Computed values

We ran DFT-r2SCAN on monoclinic Bi2UO6 in C2/m and found that its unit cell volume (Z = 2) is 265.0 Å³ and its volume per atom is 14.72 Å³.
When orthorhombic CdZnH4 in Cmmm is calculated with DFT (LDA), the cell volume V is 113.4 Å³, the number of formula units Z is 2 and the volume per atom is 9.454 Å³.
We ran SevenNet-l3i5 (machine-learned potential) on Nb6Co7 μ phase and found that its cell volume (hexagonal axes) is 539.9 Å³ and its number of atoms in the cell is 39.
When monoclinic LaCuSe2 in P21/c is calculated with r2SCAN+D4, the unit-cell volume is 368.8 Å³ and the number of atoms in the cell is 16.
We ran DFT (LDA) on trigonal Si4CGe3 in P3m1 and found that its unit-cell volume (Z = 1) is 144.1 Å³.
When monoclinic CsGeFBr2 in P21/m is calculated with DFT-HSE06, the unit-cell volume is 322.9 Å³ and the number of atoms in the cell is 10.
We ran TM on tetragonal Sc4PdHg in P4/mmm and found that its unit-cell volume is 127.8 Å³ and its number of formula units Z is 1.
We ran DFT-r2SCAN on monoclinic Hf2Ta2C3 in C2/m and found that its volume of the unit cell (Z = 2) is 185.9 Å³.
We ran DFT-r2SCAN on orthorhombic Ta2MoW3 in Cmmm and found that its unit-cell volume is 197.2 Å³ and its number of formula units Z is 2.
When half-Heusler HfRhAs is calculated with DFT-r2SCAN, the volume of the unit cell is 220.9 Å³ and the number of atoms in the cell is 12.
When trigonal MoVS4 in P-3m1 is calculated with PBE+D3(BJ), the cell volume is 202.8 Å³ and the number of formula units Z is 2.
When monoclinic KZrPO5 in C2/c is calculated with DFT-PBEsol, the unit cell volume is 437.6 Å³ and the number of formula units Z is 4.
We ran HSEsol on (SF3)(BF4) in R3 and found that its volume of the conventional unit cell (hexagonal axes, Z = 3) is 511.4 Å³.
When Sn7Se6Te in C2/m is calculated with DFT-r2SCAN, the volume of the conventional unit cell is 783.3 Å³ and the number of formula units Z is 2.
We ran DFT-PBEsol on tetragonal HfNb2N in P4/nmm and found that its unit cell volume (8 atoms) is 118.0 Å³.
When rhombohedral MgZnO2 in R3m is calculated with DFT-r2SCAN, the conventional cell volume (hexagonal axes, 24 atoms) is 283.9 Å³ and the volume per atom is 11.83 Å³.
We ran CHGNet 0.3.0 (machine-learned potential) on Sr2CrN3 in P-1 and found that its unit-cell volume (Z = 2) is 192.1 Å³.
When orthorhombic AgTi2MnF10 in Fddd is calculated with PBE+U, the unit cell volume is 1718 Å³ and the number of formula units Z is 8.
We ran PET-OMat-S (machine-learned potential) on GeS2 in I4/mcm and found that its unit cell volume is 235.7 Å³ and its number of formula units Z is 4.
We ran DFT-r2SCAN on tetragonal AgCdSn in I4mm and found that its volume of the unit cell is 131.5 Å³ and its number of atoms in the cell is 6.
When orthorhombic Tb3Ni4Cd2 in Immm is calculated with DFT-r2SCAN, the cell volume V (Z = 2) is 346.0 Å³ and the volume per atom is 19.22 Å³.
We ran TM on hexagonal MgLuScB6 in P-6m2 and found that its volume of the conventional unit cell (Z = 1) is 90.74 Å³ and its volume per atom is 10.08 Å³.
When monoclinic Ga2B2AsBi3 in C2 is calculated with DFT (LDA), the unit cell volume is 368.6 Å³ and the number of atoms in the cell is 16.
We ran MACE-MPA-0 (machine-learned potential) on tetragonal Mg3Pt4Ga in P4/mmm and found that its cell volume V is 125.1 Å³ and its number of formula units Z is 1.